DFT results

When BaCdO2 in P3_121, #152 is calculated with PBEsol0+SOC (remark: without LO-TO splitting), the highest-frequency Γ mode without LO–TO splitting is 576 1/cm.
When RbLi6(BO3)2F in Pnma is calculated with r2SCAN, the zz component of the Rb electric-field-gradient tensor in its principal axis system is -2.69 ×10²¹ V/m², the electric field gradient asymmetry η at the rubidium nucleus is 0.52, the magnitude of e²qQ/h at the Rb site is 8.67 MHz, the max. NQR freq. (Rb) is 4.53 MHz, the zz component of the B electric-field-gradient tensor in its principal axis system is 2.67 ×10²¹ V/m² and the electric field gradient asymmetry η at the boron nucleus is 0.13.
When Li2PbPuSe4 in P2/m is calculated with r2SCAN, the density-of-states mass of conduction electrons is 14 m_e, the effective conduction band density of states (300 K) is 1.3e+21 per cm³, the energy of the next same-spin conduction band above the lowest conduction band is 0.00 eV, the hole mass is 0.93 m_e, the mdh* is 2.7 m_e and the effective DOS Nv (T = 300 K) is 1.1e+20 per cm³.
When MgAgAu2 in Pmmn, #59 is calculated with r2SCAN, the lightness in the CIE L*a*b* color space is 94, the a* is -1, the CIELAB yellow-blue coordinate b* is 7 and the C* (CIELAB color) is 7.
We ran r2SCAN+rVV10 on C14H17NO3S in P2_1, #4 and found that its electron occupation of the 2p subshell per carbon atom is 2.9, its occupied C 2p band center relative to the valence band maximum is -4.01 eV, its electron occupation of the 1s subshell per hydrogen atom is 0.7, its occupied H 1s band center relative to the valence band maximum is -5.23 eV, its electron occupation of the 2p subshell per oxygen atom is 4.9 and its occupied O 2p band center relative to the valence band maximum is -2.62 eV.
We ran time-dependent r2SCAN on Mo6ReIr in Pm-3, #200 and found that its energy of the dominant peak in the electron energy-loss spectrum from time-dependent DFT is 25.7 eV.
We ran r2SCAN+U on ZnInMoF6 in P312 and found that its formation energy is -2.47 eV atom⁻¹.
When Na2Nb3F9 in C2/m, #12 is calculated with r2SCAN, the computed minimum direct band gap is 1.65 eV.
We ran r2SCAN+U on Mg2MnAsO6 in P1 (at 300 K) and found that its lattice contribution to the thermal conductivity parallel to a is 14 W/m-K, its b-axis lattice thermal conductivity is 13 W/m-K and its lattice thermal conductivity along the c axis is 14 W/m-K.
When Sc2VGaC in P4/mmm is calculated with r2SCAN (remark: metallic, and in good metals electrons carry most of the heat), the bulk modulus divided by modulus of rigidity is 1.30, the compressional wave velocity is 7.24 km s⁻¹, the transverse wave speed cT is 4.46 km s⁻¹, the Debye-averaged speed of sound is 4.92 km s⁻¹, the θ_Debye is 579 K and the κL,min is 1.4 W/m-K.
When MnGa2F6 in C2/c, #15 is calculated with HSE06, the computed minimum direct band gap is 5.38 eV.
When AgZrSnS4 in Imma, #74 is calculated with r2SCAN, the bare conduction-electron plasma energy Ep is 2.42 eV, the smallest principal Drude plasma energy ħω_p is 1.77 eV, the energy of the lowest plasmon mode is 0.94 eV, the spectral width of the transmission window above the plasmon is 0.24 eV, the fraction of incident sunlight absorbed by an opaque specimen is 70 % and the daylight transmission at 10 nm thickness is 61 %.